Calculated properties

## Pb2SSe (space group P4/nmm)
PBEsol results
unit cell volume: 216.6 Å³
number of formula units Z: 2

## SrCaGeO4 (space group Cmcm)
MACE-MPA-0 (machine-learned potential) results
volume of the unit cell: 358.4 Å³
number of atoms in the cell: 28
volume per atom: 12.80 Å³

## nickel gallium antimonide (Ni15GaSb4) (space group P4/mmm)
r²SCAN results
volume of the unit cell: 245.2 Å³
number of atoms in the cell: 20

## YGe2NbO8 (space group I-4m2)
PBEsol results
unit cell volume: 284.8 Å³
number of formula units Z: 2
volume per atom: 11.87 Å³

## rhombohedral samarium metal
optB88-vdW results
volume of the conventional unit cell (hexagonal axes): 295.6 Å³
number of atoms in the cell: 9

## CdCl2-type CoCl2 (space group R-3m)
rev-vdW-DF2 results
unit cell volume (hexagonal axes): 179.4 Å³
number of atoms in the cell: 9

## vanadium chromium boride (V3Cr2B12) (space group R-3m)
r²SCAN results
unit cell volume (hexagonal axes, Z = 3): 400.9 Å³
volume per atom: 7.860 Å³

## Cu4O2(SeO4)F2 (space group C2)
r²SCAN+U results
volume of the unit cell: 346.8 Å³
number of formula units Z: 2